Computed values

[PBEsol] zirconium monotelluride in P4/nmm: unit-cell volume (4 atoms) = 95.34 Å³
[r²SCAN+D3] bromargyrite (silver(I) bromide): cell volume (8 atoms) = 189.1 Å³
[OFR2] L10 NiPd: volume of the unit cell (Z = 1) = 25.33 Å³
[r²SCAN+U] CrGeO₄ in I4₁md: cell volume V (24 atoms) = 225.4 Å³
[r2SCAN] CuCo₄S₄ in P4̄2m: cell volume V (Z = 1) = 145.2 Å³
[PBEsol] GaAl2P3 in P3m1: volume of the conventional unit cell = 122.1 Å³, number of formula units Z = 1
[r2SCAN] OsBeGe in P3₂12: volume of the unit cell = 109.7 Å³, number of atoms in the cell = 9
[r2SCAN] Sc₄Te₃Se in Cmmm: unit-cell volume = 389.4 Å³, number of formula units Z = 2